Q: What does LDA give for tin selenide (SnSe) [P3m1, no. 156] ((0001) in-plane biaxial strain of +2.4%) (remark: doubtful: it relaxed to a cell whose proportions differ from the given one's by over 8%)?
A: The density of states within about 0.2 eV of the Fermi level is 0.164 states/eV per atom, the mean Fermi velocity is 6.045 10⁵ m/s, the energy relative to the unstrained cell is 5.185 meV/atom and the mean in-plane stress, positive in tension is 1.251 GPa.

Q: What does r²SCAN give for IrRuCu2Al4 [P3m1, no. 156]?
A: The density of states within about 0.2 eV of the Fermi level is 0.427 states/eV per atom.

Q: What does LDA give for V2NbSi2 [P4/mbm, no. 127] (cell parameters taken from Ti2NbSi2)?
A: The density of states within about 0.2 eV of the Fermi level is 0.875 states/eV per atom.

Task: estimate the r²SCAN result for RuPt2AgCu4 [R-3m, no. 166] ((11-20) in-plane biaxial strain of +1%).
Answer: density of states within about 0.2 eV of the Fermi level 0.497 states/eV per atom, spin polarisation near the Fermi level -56.99 % and largest spin moment on one atom 1.750 μB

Q: What does GGA-PBEsol give for Ge5C [I-4m2, no. 119]?
A: The density of states within about 0.2 eV of the Fermi level is 0.114 states/eV per atom.

Task: estimate the HSE result for BaAgSn [Imm2, no. 44].
Answer: density of states within about 0.2 eV of the Fermi level 0.208 states/eV per atom

Q: What does r²SCAN give for Ni2Co2PtAl5 [C2/m] (on the lattice of Ir2Co2PtAl5)?
A: The density of states within about 0.2 eV of the Fermi level is 0.353 states/eV per atom, the spin polarisation near the Fermi level is -5.35 % and the largest spin moment on one atom is 1.139 μB.

Task: estimate the GGA-PBEsol result for CaFe3ZnAl [P2/m, no. 10].
Answer: density of states within about 0.2 eV of the Fermi level 0.830 states/eV per atom, spin polarisation near the Fermi level -49.13 %, shear modulus (Hill average) 61.49 GPa, Young's modulus (Hill average) 152.7 GPa, largest spin moment on one atom 2.013 μB and Poisson's ratio (Hill average) 0.241

Q: What does r²SCAN give for anti-ThCr2Si2-type Gd2BiO2 (uniaxial strain ε = -0.5% along [001])?
A: The density of states within about 0.2 eV of the Fermi level is 0.127 states/eV per atom, the spin polarisation near the Fermi level is -3.10 %, the largest spin moment on one atom is 6.913 μB, the energy relative to the unstrained cell is 0.179 meV/atom and the uniaxial stress, positive in tension is -0.520 GPa.

Q: What does r²SCAN give for Y2Ag [P-62m, no. 189]?
A: The density of states within about 0.2 eV of the Fermi level is 0.663 states/eV per atom.

Q: What does r²SCAN give for IrIn2 [Fm-3m, no. 225]?
A: The density of states within about 0.2 eV of the Fermi level is 0.471 states/eV per atom, the mean Fermi velocity is 8.639 10⁵ m/s, the shear modulus (Hill average) is 35.44 GPa, the Young's modulus (Hill average) is 96.85 GPa, the elastic constant C11 is 166.0 GPa and the elastic constant C12 is 98.00 GPa.

Task: estimate the r²SCAN result for In3P2 [P-3m1, no. 164] (remark: doubtful).
Answer: density of states within about 0.2 eV of the Fermi level 0.336 states/eV per atom

Q: What does r²SCAN+rVV10+SOC give for Ti2Zn2Sn [Cmmm, no. 65] (cell parameters taken from Sc2Zn2Sn)?
A: The density of states within about 0.2 eV of the Fermi level is 0.734 states/eV per atom.

Task: estimate the r²SCAN result for Ru4PtAl5 [P4/mmm, no. 123] (cell parameters taken from Co4PtAl5).
Answer: density of states within about 0.2 eV of the Fermi level 0.480 states/eV per atom

Task: estimate the GGA-PBEsol result for CaAlAg4 [F-43m, no. 216].
Answer: density of states within about 0.2 eV of the Fermi level 0.479 states/eV per atom, shear modulus (Hill average) 25.47 GPa, Young's modulus (Hill average) 69.48 GPa, elastic constant C11 110.1 GPa, elastic constant C12 72.68 GPa and elastic constant C44 31.29 GPa

Task: estimate the GGA-PBEsol result for HfAu2 [I4/mmm, no. 139].
Answer: density of states within about 0.2 eV of the Fermi level 0.485 states/eV per atom, mean Fermi velocity 3.034 10⁵ m/s, shear modulus (Hill average) 39.51 GPa, Young's modulus (Hill average) 110.4 GPa, elastic constant C11 191.9 GPa and elastic constant C12 186.7 GPa